First-principles data

r2SCAN meta-GGA run on La3U2Tc4 (C2/m) finished: calculated energy gap including spin-orbit interaction = 0.00 eV
HSE06 hybrid DFT run on Bi25VO40 (C2) finished: calculated energy gap including spin-orbit interaction = 2.67 eV
r²SCAN+rVV10 run on La6BiP2S3 (C2/m) finished: calculated energy gap including spin-orbit interaction = 0.00 eV
r2SCAN meta-GGA run on Hf2Zn (I4/mcm) finished: calculated energy gap including spin-orbit interaction = 0.00 eV
HSE06 hybrid DFT run on La5Sn3N (P63/mcm) finished: calculated energy gap including spin-orbit interaction = 0.00 eV
r2SCAN meta-GGA run on Ac3Ga6O14 (P321) finished: calculated energy gap including spin-orbit interaction = 0.00 eV
HSE06 hybrid DFT run on HfTe4 (P4/mcc) finished: calculated energy gap including spin-orbit interaction = 0.00 eV
r²SCAN+rVV10 run on Ba2Sc2Bi2S (I4/mmm) finished: calculated energy gap including spin-orbit interaction = 0.00 eV
r2SCAN meta-GGA run on BaAuIn2Ga (I4mm) finished: calculated energy gap including spin-orbit interaction = 0.00 eV
r2SCAN meta-GGA run on Pd4Cu4Au (I4/mmm) finished: calculated energy gap including spin-orbit interaction = 0.00 eV
r2SCAN meta-GGA run on FePd5Pt2 (Pbam) finished: calculated energy gap including spin-orbit interaction = 0.00 eV
HSE06 hybrid DFT run on Sn3S (Pmm2) finished: calculated energy gap including spin-orbit interaction = 0.00 eV
r2SCAN meta-GGA run on Ta4ZnAlC2 (P-6m2) finished: calculated energy gap including spin-orbit interaction = 0.00 eV
r2SCAN meta-GGA run on CuPt2Se4 (Fd-3m) finished: calculated energy gap including spin-orbit interaction = 0.00 eV
r²SCAN+rVV10 run on NiIrSb6 (C2/m) finished: calculated energy gap including spin-orbit interaction = 0.00 eV
r2SCAN meta-GGA run on ScMn6Sn4Ge2 (Amm2) finished: calculated energy gap including spin-orbit interaction = 0.00 eV
r2SCAN meta-GGA run on Hf3VMn8 (P3m1) finished: calculated energy gap including spin-orbit interaction = 0.00 eV
r²SCAN+rVV10 run on KTlBi (C2/m) finished: calculated energy gap including spin-orbit interaction = 0.00 eV
r2SCAN meta-GGA run on In8GaSn6 (R-3) finished: calculated energy gap including spin-orbit interaction = 0.00 eV
r2SCAN meta-GGA run on Sr2Pt7AlP3 (I-4m2) finished: calculated energy gap including spin-orbit interaction = 0.00 eV
r2SCAN meta-GGA run on Nb6FePt (Pm-3) finished: calculated energy gap including spin-orbit interaction = 0.00 eV
HSE06 hybrid DFT run on Na2AgAuTe2 (P-6m2) finished: calculated energy gap including spin-orbit interaction = 0.00 eV
HSE06 hybrid DFT run on La3Nb0.5Sb0.5O7 (Cmcm), random solid solution (remark: The cell didn't keep the structure that is given, since the atoms of one kind of site moved 0.12 Å together, so its values are those of a distorted form) finished: calculated energy gap including spin-orbit interaction = 4.59 eV
HSE06 hybrid DFT run on Ca2SnBi2 (P63/mmc) finished: calculated energy gap including spin-orbit interaction = 0.00 eV
r2SCAN meta-GGA run on ZrAuSn2 (P4/mmm) finished: calculated energy gap including spin-orbit interaction = 0.00 eV
r2SCAN meta-GGA run on CoRhIr (P3m1) finished: calculated energy gap including spin-orbit interaction = 0.00 eV
r²SCAN+rVV10 run on Bi8Se3 (R-3m) finished: calculated energy gap including spin-orbit interaction = 0.00 eV
r2SCAN meta-GGA run on YAu2Al (R-3m) finished: calculated energy gap including spin-orbit interaction = 0.00 eV
r2SCAN meta-GGA run on ScZr2Sn2 (P4/mbm) finished: calculated energy gap including spin-orbit interaction = 0.00 eV
r²SCAN+rVV10 run on Sr2RhSb2 (C2/m) finished: calculated energy gap including spin-orbit interaction = 0.00 eV
r2SCAN meta-GGA run on La2MgPt3Al4 (P-4m2) finished: calculated energy gap including spin-orbit interaction = 0.00 eV
r2SCAN meta-GGA run on Ni2Sn (P63/mmc) finished: calculated energy gap including spin-orbit interaction = 0.00 eV